Calculated properties

r2SCAN+rVV10 gives ZrGeSe3S (Cmc21) a 11 component of the elastic stiffness tensor in Voigt notation of 122 GPa, a 12 component of the elastic stiffness tensor in Voigt notation of 15.2 GPa, a 13 component of the elastic stiffness tensor in Voigt notation of 14.9 GPa, a 22 component of the elastic stiffness tensor in Voigt notation of 32.2 GPa, a 23 component of the elastic stiffness tensor in Voigt notation of 16.8 GPa and a 33 component of the elastic stiffness tensor in Voigt notation of 71.7 GPa.
G0W0+BSE gives PbZrCaSrO₆ (R3) (+0.8% axial strain in the [11̄00] direction) an Eb^exc of the direct-exciton ground state of 0.509 eV and an index of refraction at 589 nm (excitons included) of 2.312.
DFT (PBEsol) predicts that Zr₂TiSi₂ (P4/mbm) has a lowest zone-center optical phonon frequency (negative if imaginary) of 126.5 cm⁻¹, a 300 K lattice-scattering resistivity in the basal plane of 44.88 uOhm cm, a phonon resistivity ρph parallel to c at T = 300 K of 42.85 uOhm cm, an electron-phonon mass enhancement parameter λ of 0.363 and an electron mean free path λ (300 K) of 3.636 nm.
r2SCAN+rVV10 predicts that ZnInAsTe (R3m) (at 300 K) has a κL,a of 13 W/m-K, a κL,b of 13 W/m-K and a c-axis lattice thermal conductivity of 11 W/m-K.
MACE-MPA-0 (machine-learned potential) predicts that ZrLaBa₂O₆ (C2/m) (uniaxial strain ∥ [010]: -2.4%, transverse dimensions constant) has a lowest zone-center optical phonon frequency (negative if imaginary) of 46.55 cm⁻¹.
r2SCAN+rVV10 predicts that AlCl₃(112̄) (C2/m) has a specific surface energy of 0.20 J/m^2.
DFT (r2SCAN) gives Sn₇Se₅Te₂ (R3̄m) (+2.25% shear deformation between [112̄0] and [0001]) a lowest zone-center optical phonon frequency (negative if imaginary) of -58.64 cm⁻¹.
r2SCAN with HSE06 band edges gives a Nᵢ center in LiNbO3-type TaLiO₃ an emission FWHM at 300 K for electron capture in charge state +3 of 0.88 eV.
DFT (PBEsol) predicts that Mo₂CrTiC₂N₂ (P3̄m1) (periodic 2/2 multilayer) has a volume of 9.5 Å3/atom.
r2SCAN+rVV10 predicts that the WN(101̄2)/RbErS₂(0001) interface has a shortest interfacial contact distance of 3.48 Å and an interfacial dipole of 2.60 eV.
DFT (r2SCAN) gives non-crystalline Ni₆₀N₂₂Si₉W₉ (remark: a learned potential made the glass; this method failed its lab check) a κe + κph at 300 K of 4.56 W/m-K, an electron thermal conductivity at 300 K of 3.92 W/m-K and a phonon thermal conductivity at 300 K of 0.64 W/m-K.
MACE-MPA-0 (machine-learned potential) predicts that LaLi2BiS4 (P2/m) has a bulk modulus of 43 GPa.
r2SCAN+rVV10 gives non-crystalline Se₅₀Sb₃₁As₁₉ (remark: a learned potential made the glass) a mean Born effective charge of arsenic of 0.48 e, a mean Born effective charge of antimony of 2.84 e and a mean Born effective charge of selenium of -1.94 e.
rev-vdW-DF2 gives AgTlSe (P4/nmm) a lowest zone-center optical phonon frequency (negative if imaginary) of 31.53 cm⁻¹.
DFT (r2SCAN) predicts that IrCa₂ (C2/m) has an imaginary part of the interband dielectric function at 3 eV of 10 and an imaginary part of the interband dielectric function at 5 eV of 5.5.
DFT (r2SCAN) gives Rh₂ThSi₂ (I4/mmm) a rate of change of the top mode's frequency with pressure of 5.9 cm-1/GPa, a mode Grüneisen parameter γ(ω_max) of 2.61, a lowest mode Grüneisen parameter γi, excluding modes below 50 cm-1 of 1.64 and a B of 176 GPa.